Er₂NBr₂ (P3̄m1, trigonal) was studied in r2SCAN+rVV10, where its volume of the conventional unit cell equals 107.2 Å³, its number of atoms in the cell equals 5 and its volume per atom equals 21.44 Å³.

Within MACE-MPA-0 (machine-learned potential), AuCu3-type PuAl₃ (remark: not the ground state) is found to have a volume of the conventional unit cell (4 atoms) of 77.94 Å³.